[r2SCAN+rVV10] Rb4Au6S5 (space group P-62c): hull distance = 0.0 meV/atom, cohesion energy = 3.49 eV/atom, density = 6.70 g cm⁻³, formation energy with SOC = -0.700 eV/atom
[r²SCAN] Pb3Cd2O8 (space group C2/m): hull distance = 48 meV/atom, cohesion energy = 3.60 eV/atom, density = 8.26 g cm⁻³, formation energy with SOC = -0.981 eV/atom
[r²SCAN] Sr10Mg5WMo4O30 (space group P-1): hull distance = 0.0 meV/atom, cohesion energy = 5.77 eV/atom, density = 5.52 g cm⁻³, formation energy with SOC = -2.921 eV/atom
[r²SCAN] PbGdAgS3 (space group C2/m): hull distance = 21 meV/atom, cohesion energy = 4.32 eV/atom, density = 6.70 g cm⁻³, formation energy with SOC = -1.174 eV/atom
[r²SCAN] CeAg3F7 (space group Cm): hull distance = 35 meV/atom, cohesion energy = 4.13 eV/atom, density = 5.56 g cm⁻³
[r2SCAN+rVV10] TaHPo2 (space group R3m): hull distance = 0.0 meV/atom, cohesion energy = 4.12 eV/atom, density = 11.29 g cm⁻³, formation energy with SOC = -0.141 eV/atom
[r2SCAN+U] CsPuVI6 (space group P312): hull distance = 31 meV/atom, density = 4.35 g cm⁻³
[r²SCAN] gamma-NaBH4: hull distance = 0.0 meV/atom, cohesion energy = 3.15 eV/atom, density = 1.18 g cm⁻³ [experiment: NaBH4 (cubic, Fm-3m): density = 1.074 g/cm³ (293 K)]
[r2SCAN+rVV10] RaSrBiI (space group R3m): hull distance = 27 meV/atom, cohesion energy = 3.36 eV/atom, density = 5.97 g cm⁻³, formation energy with SOC = -1.446 eV/atom
[r2SCAN+rVV10] Na3I2Br (space group I4/mmm): hull distance = 15 meV/atom, cohesion energy = 2.86 eV/atom, density = 3.65 g cm⁻³, formation energy with SOC = -1.555 eV/atom
[r²SCAN] NpCo2Si2 (space group I4/mmm): hull distance = 0.0 meV/atom, cohesion energy = 5.23 eV/atom, density = 9.27 g cm⁻³, formation energy with SOC = -0.602 eV/atom
[r2SCAN+U] KPbCrF6 (space group P-31c): hull distance = 57 meV/atom, density = 4.76 g cm⁻³, formation energy with SOC = -2.845 eV/atom
[r2SCAN+U] FrFeF6 (space group R-3m): hull distance = 0.0 meV/atom, density = 4.49 g cm⁻³, formation energy with SOC = -2.251 eV/atom
[r2SCAN+rVV10] C16H8O10V2 (space group I4122): hull distance = 175 meV/atom, cohesion energy = 5.76 eV/atom, density = 1.11 g cm⁻³
[r²SCAN] SiO2 (space group P6222): hull distance = 10 meV/atom, cohesion energy = 6.46 eV/atom, density = 2.44 g cm⁻³ [experiment: cohesive energy = 1859 kJ/mol (β-quartz, 873 K, enthalpy of atomisation from thermochemical data), density = 2.53 g/cm³ (β-quartz, high-temperature phase)]
[r2SCAN+U] MnScO3 (space group P21/c): hull distance = 51 meV/atom, density = 4.66 g cm⁻³ [experiment: MnScO3 (hexagonal, LuMnO3 type, P63cm): density = 4.48 g/cm³ (X-ray)]
[r2SCAN+rVV10] Cs6Au3ClF2 (space group C2/m): hull distance = 81 meV/atom, cohesion energy = 3.04 eV/atom, density = 5.63 g cm⁻³, formation energy with SOC = -1.414 eV/atom
[r²SCAN] Tb3YN4 (space group Cmmm) (remark: 4f levels left out): hull distance = 0.0 meV/atom, density = 8.67 g cm⁻³
[r²SCAN] Ba3In2O4S2 (space group I4/mmm): hull distance = 83 meV/atom, cohesion energy = 4.74 eV/atom, density = 5.77 g cm⁻³
[r²SCAN] PbNbF6 (space group C2/m): hull distance = 76 meV/atom, cohesion energy = 4.79 eV/atom, density = 4.34 g cm⁻³, formation energy with SOC = -2.926 eV/atom
[r2SCAN+rVV10] C13H14O3S (space group P-1): hull distance = 157 meV/atom, cohesion energy = 4.90 eV/atom, density = 1.44 g cm⁻³
[r²SCAN] Na2AuNpO6 (space group C2/m): hull distance = 31 meV/atom, cohesion energy = 4.59 eV/atom, density = 6.75 g cm⁻³, formation energy with SOC = -1.943 eV/atom
[r²SCAN] Na2Bi(AsO4)(CO3) (space group P21/m): hull distance = 15 meV/atom, cohesion energy = 4.55 eV/atom, density = 4.17 g cm⁻³, formation energy with SOC = -1.610 eV/atom
[r2SCAN+U] Na2CrCl2F2 (space group P-1): hull distance = 14 meV/atom, density = 2.69 g cm⁻³
[r2SCAN+rVV10] CuUCl6 (space group Cm): hull distance = 1 meV/atom, cohesion energy = 3.93 eV/atom, density = 4.07 g cm⁻³, formation energy with SOC = -1.694 eV/atom
[r2SCAN+U+rVV10] Na2SrMnBr8 (space group P2/m): hull distance = 109 meV/atom, density = 3.89 g cm⁻³
[r2SCAN+U+rVV10] Cs2NaMoBr6 (space group Fm-3m): hull distance = 0.0 meV/atom, density = 4.39 g cm⁻³
[r2SCAN+rVV10] La3YS6 (space group R-3): hull distance = 64 meV/atom, cohesion energy = 6.00 eV/atom, density = 4.03 g cm⁻³
[r2SCAN+rVV10] C15H15FN4O2S2 (space group P-1): hull distance = 295 meV/atom, cohesion energy = 4.81 eV/atom, density = 1.54 g cm⁻³
[r2SCAN+U] MgNi2(SeO3)2Cl2 (space group C2/m): hull distance = 66 meV/atom, density = 4.13 g cm⁻³
[r2SCAN+rVV10] C10H16N10S2Zn (space group C2/c): hull distance = 217 meV/atom, cohesion energy = 4.42 eV/atom, density = 1.54 g cm⁻³
[r²SCAN] Y2O2Te (space group P63/mmc): hull distance = 82 meV/atom, cohesion energy = 6.41 eV/atom, density = 5.89 g cm⁻³, formation energy with SOC = -3.170 eV/atom